Simulation summary

Y2ScGaO (yttrium scandium gallium oxide) (space group P4/mmm, #123) was studied in DFT (r2SCAN), where its shear modulus equals 56.2 GPa, its Young's modulus equals 141 GPa, its Poisson ratio equals 0.25, its density equals 5.32 g/cm³, its hydrostatic bulk modulus equals 95.0 GPa and its universal anisotropy index equals 0.26.
ScPd5P (space group P4/mmm) was studied in DFT (r2SCAN), where its shear modulus equals 60.9 GPa, its Young's modulus equals 163 GPa, its Poisson ratio equals 0.34, its density equals 9.40 g/cm³, its hydrostatic bulk modulus equals 171 GPa and its universal anisotropy index equals 0.47.
Within DFT (r2SCAN), D03-ordered Fe3Co is found to have a shear modulus of 100 GPa and a Young's modulus of 258 GPa.
Y2Cr2C3 (yttrium chromium carbide) (space group C2/m, #12) was studied in DFT (r2SCAN), where its shear modulus equals 77.7 GPa, its Young's modulus equals 200 GPa, its Poisson ratio equals 0.28, its density equals 5.59 g/cm³, its hydrostatic bulk modulus equals 154 GPa and its universal anisotropy index equals 0.63.